Simulation summary

- (0001) hexagonal YMg2Cu9 surface [P63/mmc]: r2SCAN meta-GGA specific surface energy 1.43 J m-2
- (211) tetragonal Mo2Ga3 surface [P4/mbm]: r2SCAN meta-GGA specific surface energy 0.93 J m-2
- AgCuTh2N2Te2 [P-4m2], (101) surface: r2SCAN meta-GGA specific surface energy 0.77 J m-2
- (111) cubic Cu7Ge surface [Fm-3m]: r2SCAN meta-GGA specific surface energy 1.30 J m-2
- (102) tetragonal ZnIn2SnP4 surface [I-4]: r2SCAN+rVV10 specific surface energy 0.92 J m-2
- (001) monoclinic FeRh6B3 surface [Cm]: r2SCAN meta-GGA specific surface energy 2.18 J m-2
- Cd2HgO3 [Imm2], (010) surface, 5.4 Å film: DFT-LDA (remark: doubtful: it includes the strain energy of another functional's geometry) specific surface energy 0.92 J m-2
- (201) tetragonal Hf4NiGa surface [P4/mcc]: r2SCAN meta-GGA specific surface energy 2.11 J m-2
- (001) orthorhombic GdFeNi4 surface [Cmmm]: r2SCAN meta-GGA specific surface energy 2.19 J m-2
- (213) tetragonal BaAgInSn2 surface [I4mm]: r2SCAN meta-GGA specific surface energy 0.61 J m-2
- TeSeO4 [P42/m], (101) surface: r2SCAN+rVV10 (remark: perhaps lowered by a distortion) specific surface energy 0.52 J m-2
- SnS2 [P63/mmc], (11-23) surface: r2SCAN+rVV10 (remark: perhaps lowered by a distortion) specific surface energy 0.30 J m-2